Crystal, Symmetry, Method, Magnetization M [μB per atom]
Ga, Fm-3m, GGA-PBEsol, 0.0